Within r²SCAN+U, triclinic Al1 B2 Ni1 O6 (space group No. 2) is found to have a largest site-resolved magnetic moment of 1.08 μ_B, a net magnetization of 0.00 T and a lowest energy among non-FM spin configurations, referenced to FM of -1.9 meV per magnetic atom.
rhombohedral Al1 F6 Lu1 (space group No. 148) (gap: HSE06, wavelength: 589, thickness: 500) was studied in an independent-particle absorption spectrum (r²SCAN, shifted to HSE06's gap), where its calculated blueshift of the optical absorption onset from the electronic band gap equals 0.12 eV, its n(589 nm) equals 1.40 and its refractive-index anisotropy at 589 nm equals 0.000.
rhombohedral Br6 Cs1 Ru1 (space group No. 166) was studied in r²SCAN+rVV10, where its density equals 4.60 g/cm³, its formation energy with respect to competing phases equals 44 meV per atom and its cohesive energy equals 2.79 eV per atom.
Within linear response in PBEsol, tetragonal As1 Ge1 Ir2 Sr1 (space group No. 107) is found to have an electron-phonon coupling strength of 0.44.